First-principles data

compound & symmetry & system & functional & remark & result & experiment \\
\hline
In$_{2}$Ca$_{3}$O$_{6}$ & I4/mmm & - & vdW-DF2 & - & ΔH$_{f}$ -2.4 eV atom⁻¹ & - \\
Fe$_{7}$Mn & I4/mmm & - & r2SCAN & - & electronic density of states at the Fermi level N(E$_{F}$) 0.66 per eV per atom & - \\
Ta$_{2}$MnSr$_{3}$O$_{9}$ & P$\bar{3}$m1 & - & r2SCAN+U & - & ΔH$_{f}$ -3.2 eV atom⁻¹ & - \\
C19H13ClN2O2 & P-1 & - & HSE06 & - & computed VBM–CBM gap 2.1 eV & - \\
Ag$_{2}$Rb$_{3}$Br$_{7}$ & I4/mmm & - & r2SCAN+rVV10 & - & electronic density of states at the Fermi level N(E$_{F}$) 0.18 per eV per atom & - \\
rhombohedral Cs$_{2}$LiScCl$_{6}$ & R$\bar{3}$m & conduction electrons & r2SCAN + SOC & The electrons are so heavy that they may hop rather than move in bands, which the calculation assumes & thermoelectric power at 900 K and a carrier density of 1e+18 cm⁻³ -812 μV/K; thermoelectric power at 900 K and a carrier density of 1e+19 cm⁻³ -614 μV/K; thermoelectric power at 900 K and a carrier density of 1e+20 cm⁻³ -415 μV/K; thermoelectric power at 900 K and a carrier density of 1e+21 cm⁻³ -214 μV/K & - \\
GaRb$_{2}$Sb$_{2}$ & Pnma & - & r2SCAN+rVV10 & - & effective mass of electrons 0.84 mₑ & - \\
Al$_{4}$RuY$_{2}$Ge$_{2}$ & I4/mmm & - & r2SCAN & - & orbital-resolved DOS at E$_{F}$ for Y 4d (eV⁻¹ per Y atom) 0.59; orbital-resolved DOS at E$_{F}$ for Ru 4d (eV⁻¹ per Ru atom) 0.39; orbital-resolved DOS at E$_{F}$ for Al 3p (eV⁻¹ per Al atom) 0.29; orbital-resolved DOS at E$_{F}$ for Ge 4s (eV⁻¹ per Ge atom) 0.008; orbital-resolved DOS at E$_{F}$ for Ge 4p (eV⁻¹ per Ge atom) 0.18 & - \\
MgLaCsI$_{6}$ & P312 & - & r2SCAN+rVV10 & - & average QTAIM atomic volume of Cs 41.2 Å³; average QTAIM atomic volume of La 23.2 Å³; average QTAIM atomic volume of Mg 6.7 Å³; average QTAIM atomic volume of I 55.8 Å³ & - \\
Sr2PdPt3Si4 & P-4m2 & - & r2SCAN & - & DOS at the Fermi level (SOC included) 0.42 per eV per atom & - \\
Y$_{2}$BiO$_{2}$(001) (I4/mmm)/Ta$_{2}$Ni(211) (I4/mcm) & - & - & r2SCAN+rVV10 & - & separation work 2.78 J/m2; shortest interfacial contact distance 2.61 Å; work function difference (Y$_{2}$BiO$_{2}$ minus Ta$_{2}$Ni) 0.30 eV & - \\
NbZrSrBaO$_{6}$ & P4mm & - & r2SCAN & - & cell volume per atom 14 Å³/atom & - \\
In$_{12}$AuLa$_{4}$ & Im$\bar{3}$m & - & r2SCAN & - & imaginary part of the dielectric constant due to interband transitions at 0.5 eV 95; imaginary part of the dielectric constant due to interband transitions at 0.75 eV 67; imaginary part of the dielectric constant due to interband transitions at 1 eV 58; imaginary part of the dielectric constant due to interband transitions at 1.25 eV 46; imaginary part of the dielectric constant due to interband transitions at 1.5 eV 40; imaginary part of the dielectric constant due to interband transitions at 2 eV 20 & - \\
B11 CuTi & - & - & r2SCAN & - & calculated density 6.53 g/cc; energy relative to competing phases -9 meV/atom; electronic DOS g(E$_{F}$) 0.59 per eV per atom & CuTi (amorphous): density 6.25 g/cm³ \\
Ga$_{8}$Mg$_{3}$Sr$_{3}$ & Immm & - & r2SCAN & - & C$_{11}$ 95.1 GPa; C$_{12}$ 36.2 GPa; C$_{13}$ 28.5 GPa; C$_{22}$ 85.1 GPa; C$_{23}$ 25.8 GPa; C$_{33}$ 89.0 GPa & - \\
TiMn2Se6 & P-3m1 & - & r2SCAN & - & magnetic moment per atom 0.7 Bohr magnetons per atom & - \\
Sr3Mg2Cd2La & I4mm & - & PBEsol & - & ΔH$_{f}$ -0.2 eV atom⁻¹ & - \\
cadmium telluride (111)B (F$\bar{4}$3m)/titanium disulfide (0001) (P$\bar{3}$m1) & - & - & r2SCAN+rVV10 & - & separation work 0.35 J/m2; shortest interfacial contact distance 2.61 Å; interface dipole potential step ΔV -0.67 eV & - \\
Ag$_{2}$CuMg & I$\bar{4}$m2 & - & r2SCAN & - & position of the reflectivity dip 470 nm; dip reflectance 40 % & - \\
Sn$_{2}$Co & I4/mcm & - & r2SCAN & - & α$_{a}$ (300 K) 17.5 ppm/K; axial thermal expansivity (1/b)(db/dT) at 300 K 17.5 ppm/K; coefficient of thermal expansion (CTE) in the c direction at 300 K 15.8 ppm/K & - \\
PdCo$_{3}$ & I4/mmm & - & r2SCAN + SOC & - & total spin magnetisation (μ₀M_spin) 1.49 T & - \\
orthorhombic Bi$_{2}$S$_{3}$ & - & hole transport & r2SCAN + SOC & The undoped crystal's own electrons and holes change the coefficient by 10 μV/K or more up to 10¹⁸ per cm³ at 900 K, and the second set's often at heavier doping and lower temperature too. Those values hang on the gap, and on giving electrons and holes the same relaxation time. r2SCAN usually makes a gap too narrow & thermoelectric power at 300 K and a carrier density of 1e+18 cm⁻³ 595 μV/K; thermoelectric power at 300 K and a carrier density of 1e+19 cm⁻³ 397 μV/K; thermoelectric power at 300 K and a carrier density of 1e+20 cm⁻³ 202 μV/K; thermoelectric power at 300 K and a carrier density of 1e+21 cm⁻³ 67 μV/K & - \\
anticotunnite Li$_{2}$O & - & - & GLLB-SC & - & effective mass of electrons 0.83 mₑ & - \\
Ba$_{3}$Ge$_{2}$Te$_{6}$ & I4/mmm & - & r2SCAN+rVV10 & - & DOS at the Fermi level (SOC included) 0.21 per eV per atom & - \\